Simulation summary

* CdGa4P4S (No. 160): DD-r2SCANH with spin-orbit coupling lowest direct band-to-band transition energy minus band gap in DD-r2SCANH 0.00 eV